{"compound": "periclase (MgO)", "lab value": "cohesive energy = 1000 kJ/mol", "method": "r2SCAN+rVV10", "cohesion energy [eV per atom]": 5.36}